DFT results

compound  space group  functional  remark  result
amorphous InGeSe (atomic ratio In:Ge:Se = 5:36:59)  -  r2SCAN+rVV10  a learned potential made the glass  mass density 4.628 g cm⁻³; E-modulus 23.834 GPa; mean coordination number 2.897; bond length averaged over all bonds 2.462 Å; ΔE$_{form}$ -0.227 eV atom⁻¹
Ta$_{4}$MoReN$_{4}$  P4/mmm  r2SCAN  -  ρ 15.20 g cm⁻³; energy relative to competing phases 71 meV per atom; cohesive energy (E$_{coh}$) 7.43 eV atom⁻¹; density of states at the Fermi energy 0.23 per eV per atom